Computed values

MgAl (R-3m) was studied in r2SCAN, where its cell volume (hexagonal axes) equals 114.3 Å³ and its number of atoms in the cell equals 6. monoclinic Sc5Se7 (C2/m, #12) was studied in r2SCAN+rVV10, where its volume of the unit cell equals 526.8 Å³ and its number of atoms in the cell equals 24. rhombohedral Ga3Au3Li (R3m, #160) was studied in r2SCAN, where its unit cell volume (hexagonal axes) equals 366.2 Å³, its number of formula units Z equals 3 and its volume per atom equals 17.44 Å³. rock-salt scandium mononitride was studied in PBE, where its volume of the unit cell equals 91.90 Å³ and its number of formula units Z equals 4. Ca2HgO3 (R-3m) was studied in r2SCAN+D3(BJ)-ATM, where its cell volume (hexagonal axes, Z = 3) equals 282.6 Å³. Within r2SCAN+rVV10, tetragonal WSF4 (I4mm, #107) is found to have a volume of the unit cell (Z = 2) of 212.3 Å³. Within r2SCAN, tetragonal Zr3Ag (I4/mmm, #139) is found to have a volume of the conventional unit cell (8 atoms) of 170.3 Å³ and a volume per atom of 21.29 Å³. Within PBEsol, tetragonal Zn4SSe3 (P-4m2, #115) is found to have a unit-cell volume of 172.2 Å³ and a number of formula units Z of 1.